Compound  Space group  Theory  Remark  Result
hexagonal Bi1 Cs1 Li2  No. 194  r2SCAN+rVV10  -  unit cell volume (8 atoms) 267.8 Å³
Th3Fe4Si4  I4/mmm  DFT (r2SCAN)  -  unit-cell volume (Z = 2) 389.0 Å³
tetragonal C2 Nb1 Ti1  No. 123  revTPSS  -  unit cell volume 42.64 Å³; number of formula units Z 1
rhombohedral B2 N2 Zr3  No. 166  DFT (PBE)  -  volume of the unit cell (hexagonal axes) 238.3 Å³; number of atoms in the cell 21
gamma-Ti3O5  -  r2SCAN+U  -  unit cell volume 348.8 Å³; number of atoms in the cell 32; volume per atom 10.90 Å³
cubic Cr1 Si4 Tc8 W3  No. 221  DFT (r2SCAN)  -  volume of the unit cell 220.8 Å³; number of atoms in the cell 16
trigonal Al1 As1 Ga2 N2  No. 156  DFT (r2SCAN)  -  cell volume V 86.46 Å³; number of atoms in the cell 6
orthorhombic CoTe2  No. 58  DFT (r2SCAN)  -  volume of the unit cell 134.2 Å³; number of formula units Z 2; volume per atom 22.37 Å³
spinel Y2CdSe4  -  DFT (r2SCAN)  -  cell volume V 1614 Å³; number of formula units Z 8
B2 AuMg  No. 221  PET-OMAD-S (machine-learned potential)  -  volume of the unit cell (2 atoms) 34.46 Å³
orthorhombic Cu1 Hf1 Mg1 Zn1  No. 44  DFT (PBEsol)  -  unit-cell volume 128.5 Å³; number of atoms in the cell 8; volume per atom 16.06 Å³
tetragonal Mg1 Pb2 S2 Se1  No. 107  PET-OMAD-S (machine-learned potential)  -  cell volume V (12 atoms) 293.9 Å³
monoclinic Ge1 Ni6 Rh1  No. 12  DFT (r2SCAN)  -  cell volume V 180.3 Å³; number of formula units Z 2
orthorhombic Co1 Cu6 Pd5 Sn4  No. 69  DFT (PBEsol)  -  unit cell volume 927.4 Å³; number of formula units Z 4
La2CoHfO6  Fm-3m  DFT (PBE)  not the ground state  volume of the conventional unit cell (Z = 4) 526.9 Å³; volume per atom 13.17 Å³
rhombohedral Cd1 Ga2 Li4 Pd1  No. 160  DFT (PBE)  -  volume of the conventional unit cell (hexagonal axes) 374.1 Å³; number of atoms in the cell 24
orthorhombic Al2 Co1 Ti1  No. 63  DFT (r2SCAN)  -  volume of the conventional unit cell 228.2 Å³; number of atoms in the cell 16
monoclinic Al3 Ga3 P2 Sb4  No. 8  DFT (r2SCAN)  -  volume of the conventional unit cell 624.4 Å³; number of atoms in the cell 24
Ti2VRh  P4/mmm  DFT (PBEsol)  -  volume of the unit cell (4 atoms) 57.54 Å³; volume per atom 14.38 Å³
rhombohedral As2 Sr1 Tl2  No. 166  SevenNet-l3i5 (machine-learned potential)  -  unit cell volume (hexagonal axes) 487.8 Å³; number of formula units Z 3
orthorhombic Bi1 Mn1 O4  No. 65  DFT (r2SCAN)  -  unit cell volume (Z = 2) 143.5 Å³
tetragonal I2 K5 N1  No. 123  SevenNet-0 (machine-learned potential)  -  volume of the unit cell (8 atoms) 310.2 Å³; volume per atom 38.78 Å³
trigonal I1 K1 O6 Pt1  No. 149  r2SCAN+D3(BJ)-ATM  -  cell volume V (9 atoms) 138.2 Å³
CaNd2Ni4Ga2  C2/m  MACE-MPA-0 (machine-learned potential)  -  conventional cell volume 345.1 Å³; number of formula units Z 2